Ti$_2$PdPtCu$_2$Ga$_2$ (P$\bar{4}$m2) by r2SCAN meta-GGA => computed band-gap energy 0.0 eV